First-principles data

Fm-3m SrF2(110)/I-42d AgAlS2(101) by r2SCAN+rVV10 with HSE06 band edges → band offset VBM(SrF2) − VBM(AgAlS2) -3.38 eV, band offset CBM(SrF2) − CBM(AgAlS2) 2.50 eV